With r2SCAN+rVV10 shifted to the HSE06 gap, we obtain for C16H36Ag2N8O8 (space group P-1) a direct absorption onset at α = 1 μm⁻¹ of 5.20 eV, a calculated absorption onset relative to the band gap of 0.19 eV, a direct absorption onset at α = 10 μm⁻¹ of 6.10 eV, an absorption coefficient at 589 nm from direct transitions of 0.00 per μm and an ideal solar cell efficiency for a 0.5 μm thick absorber with direct absorption only of 0.0 %.